When NaLiFeCl5 [C2/c] is calculated with r²SCAN+U+rVV10, the energy above the hull (EAH) is 63 meV/atom and the ρ is 2.29 g cm⁻³.